Computed values

1. Ni₅(PO₄)₄ in P-1: r2SCAN+U shifted to the HSE06 gap refractive index at long wavelengths 2.34, electronic permittivity 5.48, refractive index at 589 nm 1.67, birefringence at long wavelengths 0.763, birefringence at 589 nm 0.500, onset of direct absorption at 1 per μm 1.29 eV
2. GeTa3(PO4)6 in R3: r2SCAN shifted to the HSE06 gap refractive index at long wavelengths 2.24, electronic permittivity 5.01, refractive index at 589 nm 1.62, birefringence at long wavelengths 0.687, birefringence at 589 nm 0.291, onset of direct absorption at 1 per μm 0.73 eV
3. Cu₂Cd₃Cl₈ in C2/m: r2SCAN+rVV10 shifted to the HSE06 gap refractive index at long wavelengths 1.89, electronic permittivity 3.59, refractive index at 589 nm 1.94, birefringence at long wavelengths 0.047, birefringence at 589 nm 0.051, Abbe number 28
4. AmCm₃(PO₄)₄ in Cm: r2SCAN shifted to the HSE06 gap refractive index at long wavelengths 1.74, electronic permittivity 3.04, refractive index at 589 nm 1.76, birefringence at long wavelengths 0.068, birefringence at 589 nm 0.070, Abbe number 77